Simulation summary

## Ac1 Te1 (P63/mmc)
r²SCAN results
unit cell volume (8 atoms): 304.6 Å³

## Ga4Sb2O9 (P-3c1)
r²SCAN results
unit cell volume (Z = 2): 409.8 Å³

## SrAlSnH (P3m1)
GGA-PBEsol results
cell volume V (4 atoms): 86.14 Å³

## Mn1 Mo1 V2 (P4/mmm)
vdW-DF2 results
unit cell volume: 55.89 Å³
number of atoms in the cell: 4

## Li1 Mg1 O3 Ta1 (Imm2)
r2SCAN+rVV10 results
conventional cell volume: 112.9 Å³
number of formula units Z: 2
volume per atom: 9.410 Å³

## Cs3KAg2P2 (Pm)
r²SCAN results
cell volume V (8 atoms): 268.6 Å³

## HfCo3B2 (P6/mmm)
r²SCAN results
cell volume V (Z = 1): 60.00 Å³

## Al1 Hf4 N2 Zn1 (P-6m2)
GGA-PBEsol results
unit cell volume (8 atoms): 122.5 Å³

## Ba1 Bi1 Pt1 (P-6m2)
r²SCAN results
unit-cell volume (Z = 1): 94.17 Å³

## Sr2InSn (Fm-3m)
PET-OMat-S (machine-learned potential) results
cell volume: 539.7 Å³
number of formula units Z: 4
volume per atom: 33.73 Å³

## CsGa7 (R-3m)
LDA results
unit cell volume (hexagonal axes): 1053 Å³
number of formula units Z: 6

## Pd8 Sn1 (I4/mmm)
SevenNet-l3i5 (machine-learned potential) results
unit cell volume: 288.7 Å³
number of atoms in the cell: 18
volume per atom: 16.04 Å³

## Ca1 Cd1 Sn1 (P-62m)
r²SCAN results
volume of the conventional unit cell (9 atoms): 238.2 Å³

## MgCdZn2S4 (P3m1)
PBE+D3(BJ) results
unit-cell volume: 175.6 Å³
number of formula units Z: 1

## Al5 Co3 Ge1 Mn3 (Cmm2)
MACE-MPA-0 (machine-learned potential) results
cell volume (24 atoms): 296.2 Å³

## Ac4 N2 O3 (C2/m)
r²SCAN results
unit-cell volume (18 atoms): 391.4 Å³
volume per atom: 21.75 Å³

## PtCu (Pmmn)
GGA-PBEsol results
unit cell volume: 54.03 Å³
number of formula units Z: 2

## Ca1 Rb2 S1 Se3 Zn2 (Cm)
HSE06 results
volume of the conventional unit cell: 501.9 Å³
number of formula units Z: 2

## Cd5 Pb1 S3 Se3 (P3m1)
SevenNet-l3i5 (machine-learned potential) results
unit cell volume (12 atoms): 355.3 Å³

## Ag6 In1 Mg5 (Immm)
r²SCAN results
unit cell volume: 437.8 Å³
number of atoms in the cell: 24

## Cr5 Fe1 Mo4 (P4/mmm)
GGA-PBEsol results
unit-cell volume: 128.9 Å³
number of formula units Z: 1

## Hg1 Li2 Mg1 (Fm-3m)
GGA-PBE results
cell volume: 287.9 Å³
number of formula units Z: 4
volume per atom: 18.00 Å³

## Ge1 Rb2 Se1 Te2 (C2/m)
r2SCAN+rVV10 results
conventional cell volume (Z = 4): 923.8 Å³
volume per atom: 38.49 Å³

## MnRh2WO8 (P2/m)
GGA-PBEsol results
remark: doubtful: it relaxed to a cell whose proportions differ from the given one's by over 8%
unit cell volume: 123.6 Å³
number of formula units Z: 1

## Ga2 In1 Se3 (C2/m)
rev-vdW-DF2 results
conventional cell volume: 642.0 Å³
number of formula units Z: 4

## Mg5S3SeTe (R3m)
r²SCAN results
unit cell volume (hexagonal axes, 30 atoms): 761.6 Å³

## Al1 C4 Nb6 Ru1 (P-6m2)
PET-MAD-S 1.6 (machine-learned potential) results
unit cell volume (Z = 1): 159.8 Å³

## NaMgSb (F-43m)
r²SCAN results
unit cell volume (12 atoms): 334.0 Å³
volume per atom: 27.83 Å³

## Pb4 Se3 Sn1 Te2 (I4mm)
HSE06 results
unit cell volume (Z = 2): 625.0 Å³

## Ba2SrTi3O9 (Cmm2)
r²SCAN results
unit cell volume (30 atoms): 378.3 Å³

## Cs1 Ga1 Pt2 (I-42d)
r2SCAN+rVV10 results
conventional cell volume (Z = 4): 423.4 Å³
volume per atom: 26.46 Å³

## Cd1 F9 Ni2 Rb3 (P-3m1)
r2SCAN+U results
unit cell volume (15 atoms): 219.5 Å³